Calculated properties

- Cs4MnAs2S8 [P-1]: r²SCAN+rVV10 elastic constant (C24) -0.7 GPa, elastic constant (C25) 2.3 GPa, elastic constant (C26) -2.3 GPa, elastic constant (C34) 0.4 GPa, elastic constant (C35) 3.8 GPa, elastic constant (C36) -0.8 GPa
- NpPaO4 [R-3m, no. 166]: r²SCAN net magnetic moment 0.00 μB per atom
- ThFeF6 [I4/mmm, no. 139]: r²SCAN+U net magnetic moment 0.50 μB per atom
- lithium niobate-type magnesium titanate, T/K = 600: r²SCAN median free path (heat carriers) 12 nm, median speed (heat carriers) 4.7 km/s, median lifetime (heat carriers) 2.2 ps
- LiScP2O7 [P21], at 300 K: r²SCAN cubic forces at classical thermal displacements percent of harmonic 13, four phonon percent of heat carrying phonons scattering 21, tunnelling percent of conductivity 11
- ZrSi2O6 [C2/c, no. 15], nitrogen interstitial: r²SCAN, against HSE06's band edges defect's donor level, below the conduction-band bottom 4.51 eV, defect's acceptor level, above the valence-band top 3.20 eV, defect's deepest level, from the nearer band edge 3.20 eV
- Be2LaKSi2 [P-3m1, no. 164]: r²SCAN shear modulus 35 GPa, Young's modulus 85 GPa
- ZrMnSr2O6 [Fm-3m, no. 225]: GW (G0W0@r²SCAN) theoretical band gap 3.67 eV
- RhRuScY [F-43m, no. 216]: r²SCAN unscreened plasma energy of free electrons 5.84 eV, lowest plasmon 11.63 eV, plasmonic quality −ε1/ε2 at 633 nm 0.40, sunlight absorbed by an opaque piece 41 %, daylight through a 10 nm film 41 %, mean interband ε2 from 800 to 2500 nm 33
- Ga5P3Te2S [Pmm2, no. 25]: r²SCAN vibrational free energy (50 K) 37 meV/atom, vibrational free energy (100 K) 34 meV/atom, vibrational free energy (200 K) 16 meV/atom, vibrational free energy (298 K) -11 meV/atom, vibrational free energy (600 K) -137 meV/atom, vibrational free energy (1000 K) -363 meV/atom
- Gd4Hf3O12 [P-1]: r²SCAN bulk over shear modulus 2.23, longitudinal sound speed 5.56 km/s, transverse sound speed 2.94 km/s, mean sound speed 3.29 km/s, Debye temperature 412 K, minimum lattice thermal conductivity 1.1 W/(m K)
- Ta8W [I4/mmm]: Ziman's formula (on r²SCAN's electron-phonon coupling, with PBEsol's spin-orbit correction) rise of the phonon-limited resistivity with temperature at 300 K in r2SCAN, with any correction for spin-orbit coupling 0.351 % per K